DFT results

We ran DFT (r2SCAN) on tetragonal La8Pd5Pt (I-4, No. 82) and found that its avg. Bader vol. (La) is 24.5 Å³, its avg. Bader vol. (Pd) is 31.6 Å³ and its avg. Bader vol. (Pt) is 33.4 Å³.